Simulation summary

r2SCAN+U predicts that Zn2FeV3O11 (P-1, No. 2) has a cell volume of 413.1 Å³ and a number of formula units Z of 2. DFT (r2SCAN) predicts that HfB (R-3m) has a cell volume V (hexagonal axes) of 158.5 Å³ and a number of formula units Z of 6. hybrid DFT (HSE06) predicts that CsBiSSe (R3m, No. 160) has a volume of the unit cell (hexagonal axes, 12 atoms) of 387.4 Å³. vdW-DF3-opt2 gives calcium subnitride (R-3m, No. 166) a unit cell volume (hexagonal axes, Z = 3) of 208.4 Å³ and a volume per atom of 23.16 Å³. DFT-PBEsol gives Ba10CaLa (I4/mmm, No. 139) a unit cell volume (24 atoms) of 1287 Å³. MACE-MPA-0+D3(BJ) (machine-learned potential) gives B2NAs (P-4m2) (remark: doubtful: it relaxed to a cell whose proportions differ from the given one's by over 8%) a unit cell volume of 37.97 Å³ and a number of atoms in the cell of 4. DFT (r2SCAN) gives LaPd4Ga6 (P-6m2, No. 187) a unit cell volume of 189.8 Å³ and a number of formula units Z of 1. r2SCAN+rVV10 gives CuInSiS4 (I-4, No. 82) a cell volume (14 atoms) of 299.0 Å³. MACE-MPA-0 (machine-learned potential) gives ilmenite-type LiAsO3 (R-3) a unit-cell volume (hexagonal axes, 30 atoms) of 303.5 Å³. HSE06+D3 gives LiGeAs (R3m) a unit cell volume (hexagonal axes, 9 atoms) of 167.5 Å³. DFT (r2SCAN) gives Li2CaI4 (C2/m, No. 12) a unit-cell volume (Z = 2) of 517.4 Å³ and a volume per atom of 36.96 Å³. r2SCAN+rVV10 predicts that Na2HfSi2O7 (P-1, No. 2) has a cell volume of 290.6 Å³, a number of formula units Z of 2 and a volume per atom of 12.11 Å³. DFT-PBE gives ordered MnSb0.25As0.75 (P-6m2, No. 187) a unit cell volume (8 atoms) of 136.5 Å³. PET-OMat-S (machine-learned potential) predicts that Fe2CoNi5 (Pmmm, No. 47) has a unit cell volume (Z = 1) of 87.99 Å³ and a volume per atom of 11.00 Å³. DFT-PBE predicts that Ca3Mn2Al7 (R-3m, No. 166) has a unit cell volume (hexagonal axes) of 709.2 Å³, a number of formula units Z of 3 and a volume per atom of 19.70 Å³. DFT (r2SCAN) gives double perovskite Sr2CdTeO6 a unit cell volume (Z = 2) of 275.4 Å³ and a volume per atom of 13.77 Å³.